Calculated properties

[GGA-PBEsol] ScCo₃B₂ (#191): unit-cell volume (6 atoms) = 59.53 Å³, volume per atom = 9.922 Å³
[GGA-PBEsol] In₃AlGaAs₅ (#8): unit-cell volume = 517.0 Å³, number of atoms in the cell = 20
[r2SCAN-L] RhPtAgAl (F-43m): unit-cell volume = 246.0 Å³, number of atoms in the cell = 16
[PET-OMat-S+D3(BJ) (machine-learned potential)] Li2AlGaS3Se (P1): unit-cell volume (8 atoms) = 160.7 Å³
[r2SCAN+U+rVV10] Tl₃MoCl₅ (#39): unit-cell volume (36 atoms) = 1043 Å³
[r2SCAN+rVV10] Cs₂K₂HgSb₂ (#166): unit-cell volume (hexagonal axes) = 1026 Å³, number of formula units Z = 3
[r2SCAN meta-GGA] Ni₃ZnB₂ (#180): unit-cell volume (18 atoms) = 171.5 Å³
[r2SCAN meta-GGA] ScNbSi (P4/nmm): unit-cell volume (Z = 2) = 111.5 Å³, volume per atom = 18.59 Å³
[GGA-PBEsol] LiTe₂S (#8): unit-cell volume (8 atoms) = 194.9 Å³, volume per atom = 24.37 Å³
[r2SCAN+U+rVV10] Na₃Mn₅Si₈O₂₄ (#12): unit-cell volume (80 atoms) = 907.2 Å³
[optB86b-vdW] Mg2Y3Zn (P-3m1): unit-cell volume = 150.6 Å³, number of atoms in the cell = 6
[TPSSh] Ba2SrPbTe4 (P2/m): unit-cell volume = 319.6 Å³, number of atoms in the cell = 8
[MACE-MPA-0 (machine-learned potential)] Mg₃ZnZr₄Rh₄ (#107): unit-cell volume = 427.7 Å³, number of formula units Z = 2
[r2SCAN meta-GGA] K₂Cd(TeO₃)₂ (#166): unit-cell volume (hexagonal axes, 33 atoms) = 590.7 Å³
[r2SCAN+U] zircon-type YCrO₄: unit-cell volume (24 atoms) = 316.1 Å³, volume per atom = 13.17 Å³
[GGA-PBE] HfZrGe2O8 (I-4): unit-cell volume = 256.9 Å³, number of formula units Z = 2
[HSE06 hybrid DFT] Cu₃TaTe₂Se₂ (#35): unit-cell volume (16 atoms) = 409.1 Å³
[r2SCAN+U] Ru₂VO₅ (#13): unit-cell volume = 338.2 Å³, number of formula units Z = 4
[r2SCAN meta-GGA] ZrNb₂Fe₄Co (#160): unit-cell volume (hexagonal axes) = 1035 Å³, number of atoms in the cell = 72, volume per atom = 14.37 Å³
[GGA-PBEsol] HfTaZn2 (P4/mmm): unit-cell volume = 65.27 Å³, number of formula units Z = 1, volume per atom = 16.32 Å³
[r2SCAN meta-GGA] Th₂As₃Se (#129): unit-cell volume (12 atoms) = 292.2 Å³
[r2SCAN meta-GGA] SrCdAs₂O₇ (#2): unit-cell volume (22 atoms) = 301.2 Å³, volume per atom = 13.69 Å³
[EAM (force field)] CoPtNi (#44): unit-cell volume = 71.98 Å³, number of atoms in the cell = 6
[r2SCAN+U] CoRh2TiO6 (R3): unit-cell volume (hexagonal axes, Z = 3) = 313.2 Å³
[GFN1-xTB (tight binding)] Sn2Si5C (P3m1): unit-cell volume (Z = 1) = 169.3 Å³
[r2SCAN meta-GGA] AlBC (#187): unit-cell volume (3 atoms) = 28.74 Å³, volume per atom = 9.580 Å³
[B3LYP] Pr₃Ga₃Ge₂O₁₀S₃ (#190): unit-cell volume = 680.0 Å³, number of formula units Z = 2
[GGA-PBE] CaMnF2I2 (R-3m): unit-cell volume (hexagonal axes, 18 atoms) = 614.6 Å³, volume per atom = 34.14 Å³
[PBE+D3(BJ)] Hg₂PI (#156): unit-cell volume = 127.4 Å³, number of atoms in the cell = 4
[LC-ωPBE] BeZnSi₂Sb₄ (#82): unit-cell volume = 395.6 Å³, number of formula units Z = 2
[GGA-PBEsol] CsZnInCl₆ (#149): unit-cell volume = 279.8 Å³, number of atoms in the cell = 9, volume per atom = 31.09 Å³
[r2SCAN meta-GGA] Li₂SrI₄ (#12): unit-cell volume (Z = 2) = 554.2 Å³